First-principles data

Within PBEsol+DMFT, Zn7Ni [Fm-3m, #225] is found to have a γ of 4.384 mJ/(mol K²). Within PBEsol+DMFT, Co6NiGe [P-6m2, #187] is found to have a γ of 85.68 mJ/(mol K²). Ga2Co2S5 [P6_3/mmc, #194] (lattice parameters set to Fe2Ga2S5 values) was studied in PBEsol+DMFT, where its γ equals 53.136 mJ/(mol K²). Ga3ZnFe4 [R-3m, #166] (-2.4% strain applied along the [1-100] axis) was studied in PBEsol+DMFT, where its γ equals 76.832 mJ/(mol K²). Within PBEsol+DMFT, Mo2Ta [Fd-3m, #227] is found to have a γ of 9.021 mJ/(mol K²). Within PBEsol+DMFT, L12 TaRh3 [Pm-3m] is found to have a γ of 5.328 mJ/(mol K²). hexagonal nickel nitride(11-20) surface (Ni3N) (4.5-Å-thick slab) was studied in PBEsol+DMFT, where its γ equals 40.56 mJ/(mol K²). CuCo5Ni2 [Cmmm, #65] was studied in PBEsol+DMFT, where its γ equals 121.76 mJ/(mol K²).